Computed values

Crystal	Symmetry	Functional	Result
Ga6Y	P4/nbm, tetragonal	DFT (r2SCAN)	resistivity–mean free path product along the worst axis 52.4 ×10⁻¹⁶ Ω m²
PuCa5S6	C2/m, monoclinic	DFT (r2SCAN)	resistivity–mean free path product along the worst axis 84.8 ×10⁻¹⁶ Ω m²; current spin polarization -1 %
ScBi2O6	P321, trigonal	DFT (r2SCAN)	resistivity–mean free path product along the worst axis 64.7 ×10⁻¹⁶ Ω m²
AuPd3Te6	R3, rhombohedral	r²SCAN+rVV10	resistivity–mean free path product along the worst axis 22.7 ×10⁻¹⁶ Ω m²
Cu4MgSc2Y	R-3m, rhombohedral	DFT (r2SCAN)	resistivity–mean free path product along the worst axis 16.2 ×10⁻¹⁶ Ω m²
GaAg3Ca4	Pmm2, orthorhombic	DFT (r2SCAN)	resistivity–mean free path product along the worst axis 27.3 ×10⁻¹⁶ Ω m²
Cr2Mo2Ti	Cmcm, orthorhombic	DFT (r2SCAN)	resistivity–mean free path product along the worst axis 16.0 ×10⁻¹⁶ Ω m²; current spin polarization -11 %
Ni4ZrSc2Ge2Si2	Immm, orthorhombic	DFT (r2SCAN)	resistivity–mean free path product along the worst axis 31.8 ×10⁻¹⁶ Ω m²
Rh2NdGe2	I4/mmm, tetragonal	DFT (r2SCAN)	resistivity–mean free path product along the worst axis 20.3 ×10⁻¹⁶ Ω m²
In3W2Ti4C3	C2/c, monoclinic	DFT (r2SCAN)	resistivity–mean free path product along the worst axis 48.4 ×10⁻¹⁶ Ω m²
Ca6Rh2N	P21/c	DFT (r2SCAN)	resistivity–mean free path product along the worst axis 59.7 ×10⁻¹⁶ Ω m²
AuK3I	P21/m, monoclinic	r²SCAN+rVV10	resistivity–mean free path product along the worst axis 300 ×10⁻¹⁶ Ω m²